Simulation summary

1. LiI (110)/Pb$_{3}$O$_{4}$ (100) stack: r²SCAN+rVV10 with HSE06 band edges valence band offset ΔE$_{v}$ (positive if lower in Pb$_{3}$O$_{4}$) 0.52 eV, conduction band offset ΔE$_{c}$ (positive if lower in Pb$_{3}$O$_{4}$) 3.74 eV
2. Hf$_{4}$CO (P2$_{1}$/c): r²SCAN Im ε$_{inter}$ at ħω = 3 eV 10, Im ε$_{inter}$ at ħω = 5 eV 7.7
3. Cu$_{2}$CdGeTe$_{4}$(110) slab (I$\bar{4}$2m), outermost layer CdGeTe$_{2}$, subsurface Te, from the bulk band edges: HSE06 E$_{vac}$ − E$_{CBM}$ 4.8 eV
4. CaSc$_{3}$Pd$_{4}$ (R$\bar{3}$m): r²SCAN Ca 3d PDOS at E$_{F}$ (states/eV/Ca atom) 0.31, Sc 3d PDOS at E$_{F}$ (states/eV/Sc atom) 0.70, Pd 4d PDOS at E$_{F}$ (states/eV/Pd atom) 0.14
5. Y$_{6}$Ru$_{5}$Zn (Cmmm): r²SCAN 4d orbital population per Y atom (occupied states) 2.1, mean energy of the filled yttrium 4d states measured from the Fermi level -1.80 eV, 4d orbital population per Ru atom (occupied states) 7.5, mean energy of the filled ruthenium 4d states measured from the Fermi level -1.48 eV, 3d orbital population per Zn atom (occupied states) 9.9, mean energy of the filled zinc 3d states measured from the Fermi level -7.30 eV
6. ScZr$_{2}$C$_{2}$ (Immm): r²SCAN DOS(E$_{F}$) 0.43 per eV per atom
7. Y$_{5}$Si$_{3}$–Si (111) interface, with La segregation: r²SCAN with HSE06 band edges (remark: this method failed its lab check) n-type Schottky barrier height 0.23 eV, p-type Schottky barrier height 0.89 eV
8. Ti$_{3}$Ta$_{3}$N$_{7}$ (R3): r²SCAN D$_{calc}$ 9.49 g/cm³, cohesive energy (E$_{coh}$) 7.07 eV per atom, total DOS at the Fermi energy 0.17 per eV per atom